yttrium osmium germanide (YOsGe3) in I4mm was studied in DFT (r2SCAN), where its lowest optical phonon at the zone centre (negative if imaginary) equals 88.51 cm⁻¹.

manganese zinc carbide (Mn3ZnC) in Pm-3m (ε_biax = -1.2% in the (110) plane) was studied in hybrid DFT (HSE06), where its lowest optical phonon at the zone centre (negative if imaginary) equals 139.9 cm⁻¹.

Within DFT (r2SCAN), Cd2Hg2SSe3 in P3m1 is found to have a lowest optical phonon at the zone centre (negative if imaginary) of 19.93 cm⁻¹.

Within WC, cesium lithium zinc oxide (CsLiZnO2) in I-4m2 is found to have a lowest optical phonon at the zone centre (negative if imaginary) of 47.09 cm⁻¹.

Within hybrid DFT (HSE06), As2BaGeO8 in C2/m is found to have a lowest optical phonon at the zone centre (negative if imaginary) of 54.66 cm⁻¹.

InGaAlSb3 in P3m1 was studied in DFT (PBEsol), where its lowest optical phonon at the zone centre (negative if imaginary) equals 33.20 cm⁻¹, its mean lattice thermal conductivity at 300 K equals 12.44 W/(m K), its lattice thermal conductivity across the c axis at 300 K equals 13.31 W/(m K), its lattice thermal conductivity along the c axis at 300 K equals 10.71 W/(m K) and its mean lattice thermal conductivity at 300 K with a single isotope of each element equals 12.57 W/(m K).

Within PET-MAD-S 1.6 (machine-learned potential), intermetallic Lu3LiAl2 in P4/mmm is found to have a lowest optical phonon at the zone centre (negative if imaginary) of 58.17 cm⁻¹.

scandium aluminum fluoride (Sc2AlF9) in P-3m1 was studied in r2SCAN+D3(BJ)-ATM, where its lowest optical phonon at the zone centre (negative if imaginary) equals 59.50 cm⁻¹, its mean electronic relative permittivity equals 2.046, its long-wavelength refractive index (mean over directions) equals 1.431 and its birefringence (extraordinary less ordinary index) equals 0.001.

Na2Mg2PAs in P4mm was studied in PET-OMAD-S (machine-learned potential), where its lowest optical phonon at the zone centre (negative if imaginary) equals 81.55 cm⁻¹.

Within PET-OMat-S (machine-learned potential), Ta2VO6 in P-31m is found to have a lowest optical phonon at the zone centre (negative if imaginary) of -25.44 cm⁻¹.

Within SevenNet-l3i5 (machine-learned potential), zinc rhodium selenide (ZnRh2Se4) in C2/m is found to have a lowest optical phonon at the zone centre (negative if imaginary) of 43.43 cm⁻¹.

Within DFT (PBEsol), intermetallic HfPtPd2 in I4/mmm is found to have a lowest optical phonon at the zone centre (negative if imaginary) of 118.6 cm⁻¹, a resistivity from phonons at 300 K (in the basal plane) of 14.36 μΩ cm, a resistivity from phonons at 300 K (along c) of 8.360 μΩ cm, an electron-phonon coupling constant λ of 0.166 and an electrons' mean free path at 300 K of 16.00 nm.

In4SSe3 in R3m (+1% strain applied along the [11-20] axis) was studied in HSE06+D3(BJ), where its lowest optical phonon at the zone centre (negative if imaginary) equals 22.45 cm⁻¹.

MgS3Se3Zn5 in P3m1 (ε_biax = -1.2% in the (0001) plane) was studied in DFT (r2SCAN), where its lowest optical phonon at the zone centre (negative if imaginary) equals 32.16 cm⁻¹, its mean electronic relative permittivity equals 5.515, its long-wavelength refractive index (mean over directions) equals 2.348 and its birefringence (extraordinary less ordinary index) equals 0.002.

β-Al2TiO5 in Cmcm was studied in r2SCAN+D3(BJ), where its lowest optical phonon at the zone centre (negative if imaginary) equals 171.5 cm⁻¹, its mean electronic relative permittivity equals 3.847 and its long-wavelength refractive index (mean over directions) equals 1.961. Measurements on Al2TiO5 (Cmcm) find a refractive index of 2.06 (at 589 nm, greatest principal value).

VWSi2C4 in P3m1 (on the lattice of HfWSi2C4) was studied in DFT (PBEsol), where its lowest optical phonon at the zone centre (negative if imaginary) equals 93.47 cm⁻¹.